First-principles data

- Ge3Pd4ScSr2 (P-4m2, #115): r²SCAN (remark: metallic, and in good metals electrons carry most of the heat) Pugh ratio (K/G) 2.80, longitudinal sound velocity 4.35 km s⁻¹, shear sound velocity 2.14 km s⁻¹, Debye sound velocity vD 2.40 km s⁻¹, θD 262 K, minimum phonon thermal conductivity 0.64 W/m-K
- AlBa2O6Sb (Fm-3m, #225): r²SCAN Pugh ratio (K/G) 1.61, longitudinal sound velocity 6.67 km s⁻¹, shear sound velocity 3.89 km s⁻¹, Debye sound velocity vD 4.31 km s⁻¹, θD 551 K, minimum phonon thermal conductivity 1.5 W/m-K